Computed values

At the DFT (r2SCAN) level, Ba1 Ni1 Si2 (R$\bar{3}$m, No. 166) shows a barium 5p occupation number per atom of 5.9, a centre of gravity of the occupied Ba 5p states with respect to the Fermi energy of -13.60 eV, a nickel 3d occupation number per atom of 8.9, a centre of gravity of the occupied Ni 3d states with respect to the Fermi energy of -2.36 eV, a silicon 3p occupation number per atom of 3.2 and a centre of gravity of the occupied Si 3p states with respect to the Fermi energy of -3.42 eV.

According to DFT (r2SCAN), the (11$\bar{2}$0) facet of As1 N1 V2 (P6$_{3}$/mmc, No. 194) (7.6 Å thin film) has an E$_{surf}$ of 1.55 J/m^2.

At the r2SCAN+rVV10 level, Bi1 Cs1 Se2 (R$\bar{3}$m, No. 166) shows a cesium 5p occupation number per atom of 6.0, an occupied Cs 5p band center relative to the valence band maximum of -8.30 eV, a bismuth 6s occupation number per atom of 2.0, an occupied Bi 6s band center relative to the valence band maximum of -9.69 eV, a bismuth 6p occupation number per atom of 2.2 and a selenium 4p occupation number per atom of 4.8.

At the DFT (r2SCAN) level, S2 Sn1 Ti1 (R$\bar{3}$m, No. 166) shows a compression modulus of 64 GPa.

According to DFT (r2SCAN), the (100) facet of Al4 In3 Sr11 (Fm$\bar{3}$m, No. 225) (top layer 4 Sr, then 4 Sr and 4 Al) has a work function Φ of 2.43 eV.

According to r2SCAN+U, B2 Fe1 O6 Sn1 (P$\bar{1}$, No. 2) has a C$_{24}$ of 21.6 GPa, a C$_{25}$ of -13.0 GPa, a C$_{26}$ of 9.3 GPa, a C$_{34}$ of -3.3 GPa, a C$_{35}$ of -3.2 GPa and a C$_{36}$ of 2.5 GPa.

At the r2SCAN+rVV10 level, Mg1 Se4 Sn2 (C2, No. 5) shows a conduction-band density-of-states effective mass of 0.94 mₑ, a conduction band effective density of states N$_{c}$ at 300 K of 2.3e+19 per cm³, a CB1–CB2 separation of 2.05 eV, a hole effective mass of 0.68 mₑ, a hole density-of-states effective mass of 1.2 mₑ and an effective valence band density of states (300 K) of 3.5e+19 per cm³.

At the DFT (r2SCAN) level, Be2 Se3 Zn1 (Cc, No. 9) (at 600 kelvin) shows an upper cut-off frequency enclosing 50% of the integrated spectral thermal conductivity κ(ω) for 100 nm grains of 68 1/cm and an upper cut-off frequency enclosing 90% of the integrated spectral thermal conductivity κ(ω) for 100 nm grains of 169 1/cm.

According to DFT (r2SCAN), In5 Mg5 Pd2 (C2/m, No. 12) has a volume-normalized absorption cross section of a small nanosphere in water (400–700 nm) of 12 μm²/μm³ and a volume-normalized absorption cross section of a small nanosphere in water (700–1350 nm) of 2.6 μm²/μm³.

At the hybrid DFT (HSE06) level, Mo1 Ta3 W2 (P3m1, No. 156) shows a mean density of states in a window of roughly ±0.2 eV centred on E$_{F}$ of 0.738 states/eV per atom.

At the r2SCAN+rVV10 level, C$_{16}$H$_{12}$Cl$_{4}$CuN$_{2}$O$_{5}$ (P$\bar{1}$, No. 2) shows a cell volume per atom of 11.2 Å^3/atom.

According to DFT (r2SCAN), Ge1 Sr2 Zn3 (Pmm2, No. 25) has a cell volume per atom of 25.0 Å^3/atom.